Simulation summary

* Cu2Ge(PO4)2(OH)2·4H2O (space group P21/c): r²SCAN+U theoretical VBM–CBM gap 2.92 eV
* FrGaHP3O10 (space group C2): DFT (r2SCAN) m_e* (4° from [10−1]) 0.45 m₀, effective electron mass in the b direction 0.49 m₀, electron effective mass m_e* at 23° from the (001) normal 0.50 m₀
* ZnSiSb2 (space group I-42d): r²SCAN+rVV10 mean atomic volume 27.1 Å3/atom
* AcSI (space group R-3m): r²SCAN+rVV10 rms atomic displacement of actinium per Cartesian direction at 298 K 0.106 angstrom, rms atomic displacement of sulfur per Cartesian direction at 298 K 0.109 angstrom, rms atomic displacement of iodine per Cartesian direction at 298 K 0.131 angstrom
* Sr2Ag7Al12 (space group P-6): DFT (r2SCAN) wavelength of the reflectance dip 700 nm, reflectance at the dip minimum 63 %
* MgHf2In3 (space group Cmmm): DFT (r2SCAN) mean atomic volume 21.3 Å3/atom
* BeAg2SiTeSe3 (space group P1): hybrid DFT (HSE06) theoretical direct band gap 2.182 eV
* LaCuIn2 (space group Cmcm), (110) surface, 8.3 Å film: HISS (remark: doubtful: it includes the strain energy of another functional's geometry) surface energy 1.06 J m⁻²
* Fddd TiSi2(111) on R-3m TlBiTe2(10-14): r²SCAN+rVV10 (remark: this method failed a lab check: work of separation) work of separation 0.68 J m⁻²
* ordered ScSe0.75S0.25 (space group Cmmm): DFT (r2SCAN) temperature coefficient of resistance (TCR) at 300 K 0.36 % per K, ρ(77 K) 10 uOhm cm, 300 K resistivity of a 8 nm line along the most conductive of the three axes 61 uOhm cm, current-weighted MFP at 300 K 3.1 nm, Drude relaxation time at 300 K 6.3 fs, κ_el at 300 K from the Wiedemann–Franz relation 12 W m-1 K-1
* ordered Sn0.5Ge0.125Si0.375 (space group R3m), +2.25% shear strain between [1-100] and [0001]: SevenNet-l3i5 (machine-learned potential) lowest q = 0 optical phonon frequency ν_opt (minus sign if imaginary) 21.92 cm^-1
* PdCu2Ag (space group P4/mmm): DFT (r2SCAN) (ρλ)_max (worst transport axis) 11.0 ×10⁻¹⁶ Ω m²
* Ba2Ta15O32 (space group R-3): LAK theoretical VBM–CBM gap 0.00 eV
* AcVO4 (space group I41/amd): r²SCAN+rVV10 ΔH_f -3.32 eV atom⁻¹
* CsZn7Tl3Ga3Sb13 (space group R3c), temperature: 300: Boltzmann equation in PET-MAD, on a structure that the potential relaxed and DFT didn't relative coherence contribution to the lattice thermal conductivity at 300 K (BTE, machine-learned potential) 46.24 %, Γ_4ph/Γ_total of heat-carrying modes (300 K, BTE, ML potential) 13.3 %, phonon mean free path at which the normalized cumulative κ_L reaches 0.5 (BTE with an MLFF, T = 300 K) 3.9 nm, phonon thermal conductivity along a at 300 K from the BTE with MLIP force constants 0.31 W m-1 K-1, phononic thermal conductivity κ_ph parallel to the crystallographic b axis at 300 K from the BTE with a machine learning potential (MLP) 0.31 W m-1 K-1, lattice contribution to the c-axis thermal conductivity at 300 K from Boltzmann transport theory with a machine learning potential (MLP) 0.30 W m-1 K-1
* TaN (10-10) (P-6m2)/InSe (0001) (P63/mmc) junction: r²SCAN+rVV10 (remark: this method failed a lab check: work of separation) work of separation 0.32 J m⁻²
* Ti5Si2As (space group I4/mcm): DFT (r2SCAN) ε_1 at 633 nm 4.4, imaginary part of the dielectric constant at a wavelength of 633 nm 17
* Bi6WO12 (space group R-3): B1WC theoretical VBM–CBM gap 3.43 eV
* AlB2-type ScB2 (space group P6/mmm): RPA@r²SCAN ΔH_f -0.88 eV atom⁻¹ [measured: formation enthalpy -307 kJ/mol (AlB2 type, solution calorimetry)]
* non-crystalline Sn0.44In0.39Ga0.17Ox: r²SCAN+rVV10 (remark: a learned potential made the glass) specific heat capacity in the harmonic approximation at 100 K 0.164 kJ/(kg K), specific heat capacity in the harmonic approximation at 150 K 0.242 kJ/(kg K), specific heat capacity in the harmonic approximation at 200 K 0.302 kJ/(kg K), specific heat capacity in the harmonic approximation at 250 K 0.348 kJ/(kg K), specific heat capacity in the harmonic approximation at 300 K 0.380 kJ/(kg K), specific heat capacity in the harmonic approximation at 400 K 0.422 kJ/(kg K)
* Ta3C (space group R-3m): DFT (r2SCAN) Fermi-level DOS including spin-orbit effects 0.46 per eV per atom, spin-orbit-corrected cohesive energy E_coh 7.98 eV atom⁻¹
* C14H10N2O4S (space group P-1): r²SCAN+rVV10 formation energy relative to the convex hull 363 meV/atom, atomization energy per atom 5.12 eV atom⁻¹, crystal density 1.60 g cm⁻³
* Fe6SeO12 (space group R-3), (0001) surface: DFT (r2SCAN) surface energy 0.76 J m⁻²
* Ru2AgCu3 (space group Amm2), at 6 GPa: r²SCAN+rVV10 density of states N(E) averaged over approximately E_F ± 0.2 eV 1.083 states/eV per atom